| formula | symmetry | functional | ⟨ω_p⟩ [eV] |
|---|---|---|---|
| Sc7Zr10Ru3 | P1, triclinic | r2SCAN, from the Fermi surface | 1.31 |
| Y2Ru2I | P63/mmc, hexagonal | r2SCAN+rVV10, from the Fermi surface | 2.17 |
| ZrSb | Cmcm, orthorhombic | r2SCAN+rVV10, from the Fermi surface | 2.10 |
| Zr5BeIn3 | P63/mcm | r2SCAN, from the Fermi surface | 2.57 |
| CeNiBe | P-62m, hexagonal | PBE, from the Fermi surface | 2.79 |
| YIrAl | Pnma, orthorhombic | PBE, from the Fermi surface | 3.35 |
| Th3Ir | I-42m | r2SCAN, from the Fermi surface | 2.43 |
| CaYSi2 | Amm2, orthorhombic | r2SCAN, from the Fermi surface | 3.22 |
| LiRuAs | P4/nmm, tetragonal | r2SCAN+rVV10, from the Fermi surface | 3.19 |
| LiZnSi | P-6m2, hexagonal | r2SCAN+rVV10, from the Fermi surface | 4.14 |
| TaNbS | P4/nmm, tetragonal | r2SCAN, from the Fermi surface | 3.24 |
| NiAlSi2 | P3m1, trigonal | r2SCAN+rVV10, from the Fermi surface | 4.13 |